{"compound": "Ti8InBi2", "space_group": "C2/m", "method": "r²SCAN", "E_hull [meV per atom]": 36, "cohesion energy [eV/atom]": 4.21, "D(E_F) [per eV per atom]": 0.51, "γ_band [mJ/(mol K²)]": 13.3, "crystal density [g cm⁻³]": 7.26, "E_form (SOC) [eV/atom]": -0.151}
{"compound": "orthorhombic NiY2Ge4", "space_group": "Amm2", "method": "r²SCAN", "E_hull [meV per atom]": 0.0, "cohesion energy [eV/atom]": 4.78, "D(E_F) [per eV per atom]": 0.32, "γ_band [mJ/(mol K²)]": 5.25, "crystal density [g cm⁻³]": 6.49}
{"compound": "monoclinic Li4O3H3Br", "space_group": "P21/m", "method": "r²SCAN", "50 K vibrational entropy [J/(mol K)]": 18, "100 K vibrational entropy [J/(mol K)]": 51, "200 K vibrational entropy [J/(mol K)]": 120, "298 K vibrational entropy [J/(mol K)]": 184, "600 K vibrational entropy [J/(mol K)]": 328, "1000 K vibrational entropy [J/(mol K)]": 449}
{"compound": "FePtCu2", "space_group": "Pmm2", "method": "r²SCAN", "E_hull [meV per atom]": 70, "cohesion energy [eV/atom]": 4.64, "D(E_F) [per eV per atom]": 0.47, "γ_band [mJ/(mol K²)]": 4.40, "crystal density [g cm⁻³]": 12.25, "E_form (SOC) [eV/atom]": -0.100}